Formula  Symmetry  Theory  Remark  Result
CaAl₂Te₄  R-3m  optB88-vdW  -  unit cell volume (hexagonal axes, 21 atoms) 701.6 Å³
TaNbMn  Imma  GGA-PBEsol  -  volume of the conventional unit cell 186.0 Å³; number of atoms in the cell 12
CrB-type YGe  Cmcm  PET-MAD-S 1.6 (machine-learned potential)  -  volume of the unit cell (8 atoms) 182.9 Å³; volume per atom 22.86 Å³
Cr₂AlSbSe₆  R3  GGA-PBEsol  -  unit cell volume (hexagonal axes) 686.9 Å³; number of atoms in the cell 30
Mg₂HfO₄  Pbam  r2SCAN meta-GGA  -  unit-cell volume 158.3 Å³; number of atoms in the cell 14; volume per atom 11.30 Å³
Cs₂NiO₃  Cmc2₁  r2SCAN+rVV10  -  unit cell volume (24 atoms) 526.3 Å³
SrPd₂Cd₂  P4/nmm  r2SCAN meta-GGA  -  volume of the conventional unit cell (10 atoms) 229.5 Å³
CdI2-type TiCl2  P-3m1  BLYP  it relaxed far from the starting structure  cell volume V 132.5 Å³; number of formula units Z 1
BaAu₂F₁₂  P-4m2  rev-vdW-DF2  -  cell volume (Z = 1) 259.3 Å³
V₂CGe  C2/m  r2SCAN meta-GGA  -  unit cell volume 96.20 Å³; number of formula units Z 2
Si8GeC3  Pm  GFN1-xTB (tight binding)  -  unit cell volume (12 atoms) 196.8 Å³
ZrSiC₂  R3m  MACE-MPA-0+D3(BJ) (machine-learned potential)  -  volume of the conventional unit cell (hexagonal axes, Z = 12) 628.9 Å³